1. TmNiC₂ (Amm2): r²SCAN formation energy from the elements -0.5 eV/atom
2. zinc-blende SiGe (F-43m), Si-site C complexed with Si-site P (CSi–PSi), ordered alloy phase: r²SCAN (remark: C_Si–P_Si(+1) can rearrange into a lower defect; C_Si–P_Si(0) can rearrange into a lower defect; at or just beyond a band edge in HSE06) charge-state transition level (1+/0) referenced to the VBM 0.74 eV